DFT results

With r2SCAN+rVV10 with HSE06 band edges, we obtain for the AlP(100)/CaCl$_{2}$(110) heterojunction, coincidence cell 3 a VBO (film relative to the substrate) of 1.76 eV and a CBO (film relative to the substrate) of -3.02 eV. Calculations on the Cu$_{2}$HgSiS$_{4}$(010)/Zr$_{2}$N$_{2}$S(0001) heterojunction with r2SCAN+rVV10 with HSE06 band edges yield a VBO (film relative to the substrate) of 0.0331 eV and a CBO (film relative to the substrate) of 0.243 eV. With r2SCAN+rVV10 with HSE06 band edges, we obtain for the monoclinic ZrO$_{2}$(11-1)/LuTaO$_{4}$(11-1) heterojunction, coincidence cell 2 a VBO (film relative to the substrate) of -0.221 eV and a CBO (film relative to the substrate) of -0.727 eV. With r2SCAN+rVV10 with HSE06 band edges, we obtain for the TiO$_{2}$(110) (P4$_{2}$/mnm)/In$_{4}$Sn$_{3}$O$_{12}$(01-1) heterojunction a VBO (film relative to the substrate) of 0.16 eV and a CBO (film relative to the substrate) of 0.76 eV. With r2SCAN+rVV10 with HSE06 band edges, we obtain for the InGaO$_{3}$(0001)/CuInSe$_{2}$(101) heterojunction a VBO (film relative to the substrate) of -2.84 eV and a CBO (film relative to the substrate) of -0.284 eV. With r2SCAN+rVV10 with HSE06 band edges, we obtain for Fm-3m BaSe(100) on P-3m1 SrMg2Bi2(10-11) a VBO (film relative to the substrate) of -2.27 eV and a CBO (film relative to the substrate) of -0.165 eV. With r2SCAN+rVV10 with HSE06 band edges, we obtain for the CuInTe$_{2}$(001)/ZnSnSb$_{2}$(100) heterojunction, coincidence cell 2 (remark: not checked against measurements) a VBO (film relative to the substrate) of -0.16 eV and a CBO (film relative to the substrate) of 0.31 eV. With r2SCAN+rVV10 with HSE06 band edges, we obtain for the CsCl(110)/SnO$_{2}$(100) heterojunction a VBO (film relative to the substrate) of -0.0498 eV and a CBO (film relative to the substrate) of 3.69 eV. Calculations on C2/c Y2SiO5(10-1) on P-4m2 HgCdTe2(001) [zincblende (100)] with r2SCAN+rVV10 with HSE06 band edges yield a VBO (film relative to the substrate) of -2.42 eV and a CBO (film relative to the substrate) of 3.71 eV. With r2SCAN+rVV10 with HSE06 band edges, we obtain for the Pb$_{2}$ZrTiO$_{6}$(110) [perovskite (100)]/MgGeAs$_{2}$(001) heterojunction a VBO (film relative to the substrate) of -1.91 eV. With r2SCAN+rVV10 with HSE06 band edges, we obtain for the Ca$_{2}$V$_{2}$O$_{7}$(101)/Ta$_{2}$O$_{5}$(111) heterojunction a VBO (film relative to the substrate) of -0.32 eV and a CBO (film relative to the substrate) of -0.50 eV. Calculations on the MgBr$_{2}$(0001)/InGaSb$_{2}$(100) [zincblende (110)] heterojunction with r2SCAN+rVV10 with HSE06 band edges yield a VBO (film relative to the substrate) of -3.47 eV and a CBO (film relative to the substrate) of 1.88 eV.